RbNaZn2P2 in P-3m1 by HSE06 => cell volume V (6 atoms) 139.6 Å³
MgCd3SeTe3 in P3m1, #156 by PET-OMAD-S+D3(BJ) (machine-learned potential) => unit-cell volume 250.1 Å³, number of formula units Z 1, volume per atom 31.26 Å³
MgAl2GeN4 in Pc, #7 by HSE06 => volume of the conventional unit cell 176.0 Å³, number of atoms in the cell 16
CaRhSi5 in P4/mmm, #123 by SevenNet-l3i5 (machine-learned potential) => cell volume V 118.6 Å³, number of atoms in the cell 7, volume per atom 16.95 Å³
PbZn3SSe3 in P3m1, #156 by r²SCAN => cell volume 200.8 Å³, number of atoms in the cell 8
CdO (cadmium oxide) in Pm-3n, #223 by PBEsol => unit cell volume (Z = 6) 237.6 Å³, volume per atom 19.80 Å³
RbCaF3 (rubidium calcium fluoride) in Pm-3m, #221 by r²SCAN => cell volume V 88.10 Å³, number of formula units Z 1
Cu3Si in Cmcm by r²SCAN => unit cell volume 745.0 Å³, number of formula units Z 16
SrNi3Si2 in P63/mmc by r²SCAN => volume of the conventional unit cell 189.2 Å³, number of formula units Z 2, volume per atom 15.77 Å³
Ta4FeCu3 in P4/mmm, #123 by HSE06 => cell volume (Z = 1) 118.1 Å³
V2MoSe6 in P-6m2, #187 by rev-vdW-DF2 => cell volume V (Z = 1) 186.9 Å³
Bi2Cl5F in I4/mmm, #139 by PBEsol => unit cell volume 566.2 Å³, number of formula units Z 2, volume per atom 35.39 Å³
BaLa5Te6 in P4/nmm, #129 by r2SCAN+rVV10 => cell volume (Z = 2) 841.2 Å³
normal spinel Mg2TiO4 in Fd-3m by PBEsol => unit cell volume (Z = 8) 587.9 Å³, volume per atom 10.50 Å³
LiV2O5 in P2_1/m, #11 by r2SCAN+U => cell volume V (16 atoms) 212.0 Å³
bcc lead by PBEsol => unit cell volume 59.90 Å³, number of atoms in the cell 2